{"compound": "LuNi2O4", "space_group": "Fd-3m, #227", "method": "r²SCAN+U", "Lu 5d partial density of states at the Fermi level per eV per Lu atom": 0.075, "Lu 4f partial density of states at the Fermi level per eV per Lu atom": 0.044, "Ni 3d partial density of states at the Fermi level per eV per Ni atom": 0.47, "O 2p partial density of states at the Fermi level per eV per O atom": 0.59}
{"compound": "cubic Pd (111) covered by cubic Pd3Sn (111)", "method": "r²SCAN+rVV10", "ideal work of separation (W_sep) [J/m²]": 3.50, "minimum distance across the interface d_min [angstrom]": 2.75, "Φ(Pd3Sn) − Φ(Pd) [eV]": -0.51}
{"compound": "La2Co5Zn12", "space_group": "R-3m", "method": "DFT-r2SCAN", "volume per atom [Å^3/atom]": 15}
{"compound": "CsBiGeS4", "space_group": "P2_1/c, #14", "method": "revPBE", "computed minimum vertical gap between the valence and conduction bands [eV]": 2.36}
{"compound": "3R-MoSe2", "space_group": "R3m, #160", "system": "uniaxial strain ε = -0.75% along [11-20]", "method": "rev-vdW-DF2", "lowest Γ-point phonon frequency excluding acoustic modes (imaginary reported as negative) [cm^-1]": 165.1}
{"compound": "RaSrI4", "space_group": "R-3m, #166", "method": "r²SCAN+rVV10", "effective mass of electrons in the (001) plane [m_0]": 0.54, "me* along c [m_0]": 0.52}
{"compound": "LaMg2NbN4", "space_group": "Pmn21", "system": "C on N's site, site 2a at 0 0.14 0.53", "method": "r²SCAN with HSE06 band edges", "0–0 transition energy for electron capture starting from charge state 0 [eV]": 2.02, "lattice reorganization energy λ (e⁻ capture, initial q = 0) [eV]": 0.44, "avg. phonon energy (e⁻ capture at q = 0) [meV]": 67, "lower-bound estimate of the Huang–Rhys parameter S for electron trapping in charge state 0": 6.6, "emission maximum assuming radiative electron capture by a center of charge 0 [eV]": 1.58}
{"compound": "Zr2V3Ru", "space_group": "P63/mmc", "method": "DFT-r2SCAN", "Zr-site Vzz [×10²¹ V/m²]": 1.20, "Zr-site field-gradient asymmetry parameter": 0.01, "Zr NQCC (absolute value) [MHz]": 5.10, "highest NQR transition frequency for Zr [MHz]": 1.53, "V-site Vzz [×10²¹ V/m²]": -1.76, "V-site field-gradient asymmetry parameter": 0.91}
{"compound": "Mg3V2O8", "space_group": "Cmce, #64", "method": "DD-RSH-CAM", "computed lowest direct band-gap energy E_dir [eV]": 6.993, "measured": "optical gap 3.85 eV (fundamental absorption boundary, optical absorption)"}
{"compound": "Hf5TiS6", "space_group": "P-62m, #189", "system": "(0001) plane strained biaxially by +2%", "method": "DFT-r2SCAN", "lowest Γ-point phonon frequency excluding acoustic modes (imaginary reported as negative) [cm^-1]": 119.2}
{"compound": "Mn2Rh5AlB2", "space_group": "P4/mbm", "method": "DFT-r2SCAN", "formation energy per atom [eV/atom]": -0.7}
{"compound": "LiBa2Cu3O6", "space_group": "Fmmm, #69", "method": "DFT-r2SCAN", "largest sphere-integrated spin magnetisation [μB]": 0.59, "energy of the most stable non-altermagnetic spin configuration with respect to the most stable altermagnetic one [meV per magnetic atom]": -17}
{"compound": "Te2SO7", "space_group": "Pmn2_1, #31", "system": "O_i, Δμ at the growth limit of lowest defect ΔHf", "method": "r²SCAN+rVV10 with HSE06 band edges", "remark": "The perfect crystal gains by a distortion that a defect or a carrier set off in another calculation, so it is probably unstable at 0 K, and these numbers are for the undistorted form", "defect formation energy with EF halfway between the VBM and CBM [eV]": 1.63}
{"compound": "ordered LaTa0.5Nb1.5Au2", "space_group": "C222, #21", "method": "PET-OMat-S (machine-learned potential)", "lowest Γ-point phonon frequency excluding acoustic modes (imaginary reported as negative) [cm^-1]": -68.08}
{"compound": "Ga2GeTe", "space_group": "I-42d, #122", "system": "F_Te", "method": "r²SCAN+rVV10 with HSE06 band edges", "ZPL energy for hole capture by the 0 charge state [eV]": 0.71, "Franck-Condon shift dFC for capture of a hole by a center of charge 0 [eV]": 0.38, "mean energy of the phonons coupled to hole capture by a centre of charge 0 [meV]": 14, "lower bound on the electron–phonon coupling strength (Huang–Rhys S) for hole capture at defect charge 0": 27.1, "classical hole capture barrier (q = 0) [eV]": 0.07}
{"compound": "CaAc2Si2", "space_group": "P4/mbm, #127", "method": "DFT-r2SCAN", "mean ε2 over 800–2500 nm (interband only, no Drude term)": 14}